DFT results

PdCuGa (C2/m, #12) | r2SCAN | closest Cu–Ga contact distance 2.53 Å | closest Pd–Ga contact distance 2.56 Å
(101)-oriented MnFe4Ni5 surface (P4/m, #83), 8.9 Å film | r2SCAN | magnetic moment 1.96 Bohr magnetons per atom
RbMgUCl6 (P-31c) | r²SCAN+U | depth of the other spin channel's band edge below the valence band maximum 3.27 eV | width of the fully spin-polarized energy window above the CBM 0.33 eV
Fe75B20W5 metallic glass | r2SCAN (remark: a learned potential made the glass) | harmonic specific heat at 500 K 0.441 J/g·K | harmonic specific heat at 600 K 0.449 J/g·K
tetragonal MnAl(001)/cubic InP(100) | r²SCAN+rVV10 | minimum distance across the interface d_min 2.34 Å | interfacial dipole -0.29 eV
Mn2Sb2O7 (Fd-3m) | r²SCAN+U | G-modulus 97.4 GPa | elastic modulus 246 GPa | Poisson's ratio (μ) 0.26 | mass density 5.89 g/cm³ | B 174 GPa | universal anisotropy index A^U 0.01
LiAuBr2 (R-3m, #166) | rVV10 | calculated smallest valence-to-conduction band gap at the same k-point 2.703 eV
Ga2Al4N5P (P3m1, #156), +2.25% biaxial strain in the (11-20) plane | PBEsol | minimum optical phonon frequency ω_min at the Γ point (imaginary modes negative) 69.69 1/cm
(10-1)-oriented Au3F8 surface (P21/c, #14), top layer F, then AuF2, F and Au | r²SCAN+rVV10 | on-site magnetic moment μ of the outermost Au atoms 0.02 Bohr magnetons
cubic CaAuBi, hole carriers | HSE06+SOC | largest ratio of power factor to scattering time at room temperature 0.83 ×10¹⁰ W/(m K² s) | largest ratio of power factor to scattering time at 600 K 3.1 ×10¹⁰ W/(m K² s) | largest ratio of power factor to scattering time at 900 K 6.7 ×10¹⁰ W/(m K² s)
Na2TiGeO5 (P4/nmm) | r2SCAN | magnetic moment 0.00 Bohr magnetons per atom
Y2ZrZn (P4/mmm, #123) | r2SCAN | Im ε_inter at ħω = 3 eV 14 | Im ε_inter at ħω = 5 eV 5.3
Cu3In2(PO4)4 (P21/c, #14), at 600 K | r2SCAN | cubic force at classical thermal amplitudes (% of harmonic) 19 | percentage contribution of four-phonon processes to the scattering of heat-carrying phonons 13 | percent of lattice heat conduction due to interband phonon tunneling 25
Li3Ca2TaO6 (C2/m) | r2SCAN | valence-band separation Ev1 − Ev2 0.03 eV
Sn2SeS (Pmn21, #31) | r²SCAN+SOC (remark: The undoped crystal's own electrons and holes change the coefficient by 10 μV/K or more up to 10¹⁸ per cm³ at 900 K, and the second set's often at heavier doping and lower temperature too. Those values hang on the gap, and on giving electrons and holes the same relaxation time. r2SCAN usually makes a gap too narrow. HSE06 gives these bands a gap of 1.01 eV) | thermopower S (undoped, T = 600 K) -196 μV K⁻¹ | thermopower S (undoped, T = 900 K) -174 μV K⁻¹
TaIr6Ni2 (C2/m, #12) | r2SCAN | near-Fermi-level density of states (DOS, window half-width ≈ 0.2 eV) 1.018 states/eV per atom
Cs2Er2PuS6 (C2/m, #12) | r²SCAN+rVV10 | net moment of the non-4f electrons 0.00 μB per formula unit
C8H9NTe (P-1, #2) | rVV10 | effective mass of electrons 1.00 m_0
(100)-oriented CaAlSiO4F surface (C2/c, #15), top layer O, then O and CaAlSiF, from the bulk band edges | HSE06 | surface electron affinity χ 0.90 eV
Li4Ba2Ca2Sb3As (Cm, #8) | r2SCAN | E_form -1.14 eV atom⁻¹
Sc5Te (Cm, #8) | r2SCAN | elastic stiffness C46 -7.7 GPa
Ta2WZn (P4/mmm, #123) | r2SCAN | ⟨V_Bader⟩(Ta) 15.6 Å^3 | ⟨V_Bader⟩(W) 19.0 Å^3 | ⟨V_Bader⟩(Zn) 15.3 Å^3
ZrCo2Ge (Immm, #71) | HISS | cell volume per atom 13.9 A^3/atom
Ca2LaRuO6 (Pc, #7) | r2SCAN | magnitude of CQ(Ru) 19.0 MHz | highest NQR transition frequency for Ru 5.41 MHz